First-principles data

FeInF6 (R-3) by MACE-MPA-0 (machine-learned potential) (remark: not the ground state) => volume of the conventional unit cell (hexagonal axes, 24 atoms) 375.4 Å³
NiIrSb2 (Pnnm) by r²SCAN+rVV10 => volume of the conventional unit cell 145.8 Å³, number of atoms in the cell 8, volume per atom 18.23 Å³
Ga3AlPAs3 (P3m1) by r²SCAN+D4 => volume of the conventional unit cell 175.1 Å³, number of atoms in the cell 8
Ca16OsSi7O32 (Cm) by r²SCAN => volume of the conventional unit cell (112 atoms) 1555 Å³, volume per atom 13.88 Å³
NbSiAs (P4/nmm) by GGA-PBE => volume of the conventional unit cell 98.04 Å³, number of formula units Z 2
Zn7Ga16SnGe8N32 (I-42m) by r²SCANh => volume of the conventional unit cell (128 atoms) 1468 Å³
francisite-type BiCu3O2(SeO3)2Br by r²SCAN+U+rVV10 => volume of the conventional unit cell (30 atoms) 441.9 Å³
Hf2ZrSe6 (Immm) by MACE-MPA-0 (machine-learned potential) (remark: doubtful: it relaxed to a cell whose proportions differ from the given one's by over 8%) => volume of the conventional unit cell 415.6 Å³, number of formula units Z 2, volume per atom 23.09 Å³
K4CuInTe4 (I222) by r²SCAN+rVV10 => volume of the conventional unit cell 715.2 Å³, number of formula units Z 2, volume per atom 35.76 Å³
LiY2Br3 (I4/mmm) by r²SCAN => volume of the conventional unit cell (Z = 2) 319.1 Å³, volume per atom 26.59 Å³
B2 CsCl by SevenNet-0 (machine-learned potential) => volume of the conventional unit cell (2 atoms) 74.57 Å³, volume per atom 37.29 Å³
Cu5Al (F-43m) by DFT-LDA => volume of the conventional unit cell (Z = 4) 284.8 Å³
Al8P7As (F-43m) by GGA-PBEsol => volume of the conventional unit cell 1328 Å³, number of atoms in the cell 64
Zr3Ni4Bi2Sb2 (I-42m) by HSE => volume of the conventional unit cell 451.2 Å³, number of formula units Z 2, volume per atom 20.51 Å³
Ta4O7Cl5 (Pmmm) by r²SCAN => volume of the conventional unit cell 1437 Å³, number of formula units Z 4
ScAgZn4 (P63mc) by vdW-DF2 => volume of the conventional unit cell (12 atoms) 203.9 Å³, volume per atom 16.99 Å³